First-principles data

La2Rh3CuSi4 (P-4m2)
functional: r2SCAN
interband ε2 (3 eV): 9.5
interband ε2 (5 eV): 8.1

CuAu$_{5}$Ga$_{4}$ (C2/m)
functional: r2SCAN
interband ε2 (0.5 eV): 115
interband ε2 (0.75 eV): 70
interband ε2 (1 eV): 59
interband ε2 (1.25 eV): 41
interband ε2 (1.5 eV): 32
interband ε2 (2 eV): 19

Fe$_{15}$Rh (Pm-3m)
functional: r2SCAN
interband ε2 (0.5 eV): 36
interband ε2 (0.75 eV): 23
interband ε2 (1 eV): 19
interband ε2 (1.25 eV): 20
interband ε2 (1.5 eV): 21
interband ε2 (2 eV): 19

LiEu2IrO6 (P21/c)
functional: r2SCAN
interband ε2 (1 eV): 6.3
interband ε2 (1.25 eV): 4.3
interband ε2 (2 eV): 1.8

YZrRh (Pmmn)
functional: r2SCAN
interband ε2 (0.5 eV): 57
interband ε2 (0.75 eV): 43
interband ε2 (1 eV): 31
interband ε2 (1.25 eV): 25
interband ε2 (1.5 eV): 27
interband ε2 (2 eV): 18

Sc$_{3}$Pd$_{2}$Ag (P4/mmm)
functional: r2SCAN
interband ε2 (3 eV): 6.0
interband ε2 (5 eV): 11

Rh$_{4}$PdGa$_{3}$ (P4/mmm)
functional: r2SCAN
interband ε2 (0.5 eV): 64
interband ε2 (0.75 eV): 35
interband ε2 (1 eV): 31
interband ε2 (1.25 eV): 32
interband ε2 (1.5 eV): 30
interband ε2 (2 eV): 22

NiRh4CuAl2 (P4/mmm)
functional: r2SCAN
interband ε2 (0.5 eV): 35
interband ε2 (0.75 eV): 46
interband ε2 (1 eV): 33
interband ε2 (1.25 eV): 29
interband ε2 (1.5 eV): 30
interband ε2 (2 eV): 27

Sc5Mg2 (I4/mmm)
functional: r2SCAN
interband ε2 (0.5 eV): 89
interband ε2 (0.75 eV): 57
interband ε2 (1 eV): 31
interband ε2 (1.25 eV): 27
interband ε2 (1.5 eV): 23
interband ε2 (2 eV): 16

NbVSi$_{2}$As$_{2}$ (P4mm)
functional: r2SCAN
interband ε2 (3 eV): 24
interband ε2 (5 eV): 17

La$_{4}$MgZn$_{2}$Al (R-3m)
functional: r2SCAN
interband ε2 (0.5 eV): 29
interband ε2 (0.75 eV): 23
interband ε2 (1 eV): 33
interband ε2 (1.25 eV): 34
interband ε2 (1.5 eV): 30
interband ε2 (2 eV): 23

MgZn$_{11}$Al (C2/m)
functional: r2SCAN
interband ε2 (0.5 eV): 165
interband ε2 (0.75 eV): 129
interband ε2 (1 eV): 88
interband ε2 (1.25 eV): 66
interband ε2 (1.5 eV): 53
interband ε2 (2 eV): 31

MnNiIr$_{6}$ (P4/mmm)
functional: r2SCAN
interband ε2 (3 eV): 19
interband ε2 (5 eV): 7.4

BaCu$_{2}$Si (Cmcm)
functional: r2SCAN
interband ε2 (0.5 eV): 51
interband ε2 (0.75 eV): 31
interband ε2 (1 eV): 17
interband ε2 (1.25 eV): 12
interband ε2 (1.5 eV): 9.9
interband ε2 (2 eV): 9.6

SrMgIn11 (C2/m)
functional: r2SCAN
interband ε2 (3 eV): 6.6
interband ε2 (5 eV): 1.4

MgZn$_{4}$Al (Immm)
functional: r2SCAN
interband ε2 (3 eV): 7.3
interband ε2 (5 eV): 1.6